First-principles data

* tetragonal CuCa2O2F2 in No. 139: r²SCAN √⟨u²⟩ per Cartesian component for Ca at 298 K 0.082 Å, √⟨u²⟩ per Cartesian component for Cu at 298 K 0.069 Å, √⟨u²⟩ per Cartesian component for O at 298 K 0.090 Å, √⟨u²⟩ per Cartesian component for F at 298 K 0.096 Å
* TbNiSi2 in Cmcm: r²SCAN shear elastic modulus 73.9 GPa, modulus of elasticity in tension 187 GPa, Poisson's ratio 0.26, mass density 7.03 g/cm^3, bulk modulus of elasticity 132 GPa, universal anisotropy index (5G_V/GR + KV/KR − 6) 0.26
* trigonal Cu2CaTl3F9 in No. 164: r²SCAN calculated band gap in the semiconducting spin channel 4.32 eV
* orthorhombic PaCrO4 in No. 60: r2SCAN+U electron effective mass 39.00 mₑ
* Pmc21 ScAlN2(110) [wurtzite (10-10)] on Fm-3m PbSe(110), fit 2: r2SCAN+rVV10 ideal work of separation (W_sep) 0.999 J/m^2, minimum atom–atom distance between film and substrate 2.37 Å, interfacial dipole -1.24 eV
* triclinic C16H16O3 in No. 2: r2SCAN+rVV10 electron effective mass 9.50 mₑ
* Ti4CrRh3 in P4/mmm: r²SCAN EFG Vzz (Cr) 4.07 ×10²¹ V/m², (Vxx − Vyy)/Vzz at the Cr site 0.00, Cr quadrupolar coupling constant CQ (absolute value) 14.8 MHz, highest Cr NQR frequency 7.38 MHz
* rhombohedral Bi2CaSe4 in No. 166: r2SCAN+rVV10 and r2SCAN Fröhlich α (electrons) 0.824, polaronic binding energy of a conduction electron 16 meV, polaron-renormalized electron effective mass 0.25 mₑ, valence-band Fröhlich constant 1.17, Eb (hole polaron) 23 meV, polaron-renormalised hole mass 0.57 mₑ
* tetragonal Ba4SbSe2 in No. 141: r2SCAN+rVV10 PDOS(EF) of barium 5d orbitals per eV per atom of Ba 0.53, PDOS(EF) of antimony 5s orbitals per eV per atom of Sb 0.003, PDOS(EF) of antimony 5p orbitals per eV per atom of Sb 0.025, PDOS(EF) of selenium 4p orbitals per eV per atom of Se 0.022
* orthorhombic aluminium oxide hydroxide (AlO(OH)) in No. 31: BEEF-vdW formation energy -2.23 eV/atom [measured: AlO(OH) (boehmite, Cmcm): formation enthalpy = -236.2 kcal/mol, or -2.561 eV/atom]
* monoclinic Ca2P2S6 in No. 14, F dopant on a S site (F_S), Wyckoff 4e, fractional coordinates (0.08, 0.19, 0.93), defect formation energy minimized over allowed chemical potentials: r2SCAN with HSE06 band edges (remark: further charges may be stable) defect formation energy of the +1 charge state for EF at the valence band edge -0.30 eV, defect formation energy of the -1 charge state for EF at the valence band edge 3.49 eV
* wurtz-stannite GaCd2AgS4: HSE06 formation energy -0.72 eV/atom
* tetragonal PtFr3H5 in No. 127: r2SCAN+rVV10 shifted to the HSE06 gap long-wavelength refractive index 1.93, clamped-ion dielectric permittivity ε(∞) 3.74, refractive index n (λ = 589 nm) 2.01, birefringence in the long-wavelength limit 0.023, birefringence Δn at 589 nm 0.019, Vd 17
* Hf2Si2N2O5 glass, F interstitial (F_i), site-averaged, EF at the VBM, chemical potential referenced to molecular F2: HSE06 (remark: this method failed its lab check in oxides; a learned potential made the glass; the carrier often lies away from the defect) defect formation energy E_f in the 0 charge state -2.03 eV
* tetragonal Sn2CaS3 in No. 139: PET-OMAD-S (machine-learned potential) incompressibility 58 GPa
* orthorhombic AlRu7 in No. 42: LDA cell volume per atom 13.1 A^3/atom
* rhombohedral InLi2SbBr6 in No. 148: r2SCAN+rVV10 shifted to the HSE06 gap calculated onset energy in excess of the band gap Eg 0.11 eV, direct absorption onset at α = 10 μm⁻¹ 3.03 eV, α at 589 nm (direct transitions only) 0.00 per μm, theoretical maximum power conversion efficiency of a 0.5 μm thick solar cell from direct absorption 11.1 %
* YNbO3 in I4/mmm: r²SCAN mass density 6.28 g/cm^3, energy above the convex hull of competing phases 234 meV per atom, atomization energy per atom 6.87 eV/atom, density of states at the Fermi level 0.08 per eV per atom
* orthorhombic ReGdB4 in No. 55: r²SCAN (remark: metallic, and in good metals electrons carry most of the heat) bulk-to-shear modulus ratio 1.15, longitudinal elastic wave velocity (vl) 7.03 km s⁻¹, transverse elastic wave velocity vt 4.46 km s⁻¹, Debye-averaged speed of sound 4.90 km s⁻¹, Debye temperature (ΘD) 667 K, minimal lattice thermal conductivity (k_min) 1.9 W/(m·K)
* defect chalcopyrite magnesium gallium selenide: r2SCAN+rVV10 electron effective mass 0.22 mₑ
* tetragonal Zn2GaZr in No. 139: PBEsol formation energy -0.26 eV/atom
* krutaite (copper diselenide): r²SCAN relative increase in electrical resistivity with temperature at 300 K 0.35 % per K, volume resistivity at 77 K 11 μΩ-cm, resistivity of a 8 nm nanowire along the most favorable of the three axes at 300 K 68 μΩ-cm, 300 K current-weighted mean free path of conduction electrons 3.3 nm, Drude momentum relaxation time at 300 K 6.2 fs, Wiedemann–Franz electronic thermal conductivity at 300 K 13 W/(m·K)
* tetragonal CuIrMg4 in No. 123, neutral Cu-on-Mg antisite defect (Cu_Mg) (13-fold site), 24-atom cell, chemical potentials of the pure elements: optB88-vdW (remark: doubtful: it includes the strain energy of another functional's geometry) defect formation enthalpy ΔHf 0.60 eV
* triclinic V9Se8 in No. 1: r²SCAN bulk-to-shear modulus ratio 1.42, longitudinal elastic wave velocity (vl) 4.48 km s⁻¹, transverse elastic wave velocity vt 2.70 km s⁻¹, Debye-averaged speed of sound 2.98 km s⁻¹, Debye temperature (ΘD) 334 K, minimal lattice thermal conductivity (k_min) 0.78 W/(m·K)
* MgZnO2 in P4/mmm, 1 + 1 superlattice: PBEsol average lattice thermal conductivity at 300 K 17.88 W/(m·K), phonon thermal conductivity κph in the plane normal to c at 300 K 17.95 W/(m·K), Tr(κL)/3 at 300 K with zero isotopic mass variance 18.34 W/(m·K)
* monoclinic MgCaRb2Sb2 in No. 11: HSE06 cell volume per atom 37.7 A^3/atom
* hexagonal CuLuSi in No. 194: r²SCAN elastic modulus c11 235 GPa, elastic modulus c12 65.1 GPa, elastic modulus c13 74.1 GPa, elastic modulus c33 111 GPa, elastic modulus c44 69.6 GPa
* trigonal Mg5LaP4 in No. 164: r²SCAN unscreened plasma energy of the conduction electrons 2.59 eV, minimum unscreened plasma energy over polarizations 0.26 eV, lowest bulk plasmon energy 1.06 eV, interband absorption onset energy 1.33 eV, transparency window width above the plasmon energy 0.27 eV, αs (opaque sample) 70 %
* Im-3m Cs(100) on P4/mmm MnPt(001): r2SCAN+rVV10 ideal work of separation (W_sep) 1.44 J/m^2, minimum atom–atom distance between film and substrate 3.13 Å, contact potential difference (CPD) -3.16 eV
* tetragonal Ni2MnMg in No. 123: r²SCAN μ_0M_s 1.12 T, spin polarization of the density of states at the Fermi level 38 %
* tetragonal ZnZr12Mg3 in No. 123: r²SCAN median phonon energy weighted by contribution to the resistivity at 77 K 13 meV
* hexagonal Ti3SbTe3 in No. 176, 121Sb Mössbauer spectrum: r2SCAN+rVV10 Sb Mössbauer shift δ (w.r.t. InSb) 1.08 mm/s, Sb Mössbauer quadrupole coupling constant e²qQ -1.26 mm/s, EFG Vzz (Sb) 2.87 ×10²¹ V/m², (Vxx − Vyy)/Vzz at the Sb site 0.27